Calculated properties

crystal & symmetry & measured & functional & result \\
\hline
BaSi2P2 & P42mc & - & r2SCAN & average second-order on-site IFC of Ba atoms 57 N/m; average second-order on-site IFC of Si atoms 204 N/m; average second-order on-site IFC of P atoms 153 N/m \\
TiCu$_{4}$Au intermetallic & F$\bar{4}$3m & - & r2SCAN & mean atomic volume 13.1 Å³ per atom \\
copper rhodium oxide CuRhO$_{2}$ & P6$_{3}$/mmc & - & r2SCAN & rms vibrational amplitude of copper along a single axis at T = 298 K 0.106 Å; rms vibrational amplitude of rhodium along a single axis at T = 298 K 0.057 Å; rms vibrational amplitude of oxygen along a single axis at T = 298 K 0.071 Å \\
Al4 As2 Cs1 La7 Si4 Te2 & R$\bar{3}$m & - & r2SCAN+rVV10 & magnetic moment 0.00 μB per atom \\
Ca1 F1 Mg1 Mn1 O4 & C2/c & - & r2SCAN+U & electron density-of-states effective mass 3.2 m0; conduction band effective density of states N$_{c}$ at 300 K 1.5e+20 cm⁻³; energy separation to the next conduction band of the same spin 0.25 eV; effective mass (holes) 5.3 m0; m*$_{DOS}$,h 5.2 m0; effective density of states in the valence band at 300 K 3e+20 cm⁻³ \\
C$_{13}$H$_{11}$Cl$_{2}$N$_{3}$O$_{3}$ & P2$_{1}$ & - & r2SCAN+rVV10 & 2p orbital population per N atom (occupied states) 3.4; occupied N 2p band centre relative to the VBM -5.04 eV; 3p orbital population per Cl atom (occupied states) 5.1; occupied Cl 3p band centre relative to the VBM -3.42 eV \\
Bi1 Sb7 Te12 & C2/m & - & r2SCAN+rVV10 & E$_{hull}$ 0.0 meV/atom; cohesive energy per atom 2.76 eV/atom; volumetric mass density 6.50 g/cc; formation enthalpy with spin-orbit coupling -0.134 eV/atom \\
dinickel phosphide (Ni$_{2}$P) & Fm$\bar{3}$m & Ni2P (P-62m): formation enthalpy -44 kcal/mol, or -0.636 eV/atom (298 K) & r2SCAN+rVV10 & heat of formation -0.52 eV/atom \\